First-principles data

When a vacancy on the Te sublattice in RhTe6I3 [R-3c, no. 167] is calculated with DD-RSH-CAM (remark: further charges may be stable), the (+2/+1) thermodynamic transition level above the valence band edge is 0.30 eV, the (+2/+1) thermodynamic transition level below the conduction band edge is 1.16 eV, the (+1/0) thermodynamic transition level above the valence band edge is 0.64 eV, the (+1/0) thermodynamic transition level below the conduction band edge is 0.82 eV, the (0/-2) thermodynamic transition level above the valence band edge is 1.39 eV and the (0/-2) thermodynamic transition level below the conduction band edge is 0.08 eV.
When substitutional B on the Mg site adjacent to substitutional Ti on the Mg site in magnesium oxide [Fm-3m, no. 225] is calculated with HSE06 (remark: B_Mg–Ti_Mg(-2) has rearranged away from the named sites; the host may rearrange around B_Mg–Ti_Mg(-2); some electrons of B_Mg–Ti_Mg(-2) may be the host's own; B_Mg–Ti_Mg(-3) can rearrange into a lower defect; B_Mg–Ti_Mg(-3) has rearranged away from the named sites; the host may rearrange around B_Mg–Ti_Mg(-3); some electrons of B_Mg–Ti_Mg(-3) may be the host's own; B_Mg–Ti_Mg can rearrange into a lower defect), the (-2/-3) thermodynamic transition level above the valence band edge is 6.06 eV and the (-2/-3) thermodynamic transition level below the conduction band edge is 0.48 eV.
When a native Zn interstitial in zinc telluride [F-43m, no. 216] is calculated with DD-RSH-CAM, the (+2/+1) thermodynamic transition level above the valence band edge is 1.40 eV, the (+2/+1) thermodynamic transition level below the conduction band edge is 1.41 eV, the (+1/0) thermodynamic transition level above the valence band edge is 1.67 eV and the (+1/0) thermodynamic transition level below the conduction band edge is 1.13 eV.
When a native Te interstitial in Cd4TeSe3 [Pmm2, no. 25] is calculated with r2SCAN+rVV10 with HSE06 band edges (remark: further charges may be stable), the (+2/0) thermodynamic transition level above the valence band edge is 0.50 eV and the (+2/0) thermodynamic transition level below the conduction band edge is 0.78 eV.
We ran HSE06 on substitutional As on the Si site in non-crystalline Si4N2O5 (site average) (remark: this method failed its lab check in oxides; a learned potential made the glass; HSE06 spreads holes too much in silica) and found that its (+1/0) thermodynamic transition level above the valence band edge is 2.43 eV, its (+1/0) thermodynamic transition level below the conduction band edge is 3.02 eV, its (0/-1) thermodynamic transition level above the valence band edge is 1.75 eV, its (0/-1) thermodynamic transition level below the conduction band edge is 3.70 eV, its (+1/-1) thermodynamic transition level above the valence band edge is 2.09 eV and its (+1/-1) thermodynamic transition level below the conduction band edge is 3.36 eV.
When Tb on Ba's site in Ba2TiSi2O8 [P4bm] is calculated with HSE06 (remark: 4f levels left out), the (+1/0) thermodynamic transition level above the valence band edge is 4.69 eV and the (+1/0) thermodynamic transition level below the conduction band edge is 1.15 eV.
We ran HSE06 on S on Zn's site in wurtzite ZnS [P63mc] and found that its (+2/+1) thermodynamic transition level above the valence band edge is 0.35 eV, its (+2/+1) thermodynamic transition level below the conduction band edge is 3.09 eV, its (+1/0) thermodynamic transition level above the valence band edge is 0.53 eV, its (+1/0) thermodynamic transition level below the conduction band edge is 2.91 eV, its (0/-1) thermodynamic transition level above the valence band edge is 2.00 eV and its (0/-1) thermodynamic transition level below the conduction band edge is 1.44 eV.
We ran r²SCAN on substitutional Al on the Si site adjacent to Si on the N site in β-silicon nitride [P63/m, no. 176] and found that its (+2/0) thermodynamic transition level above the valence band edge is 1.20 eV and its (0/-2) thermodynamic transition level above the valence band edge is 3.04 eV.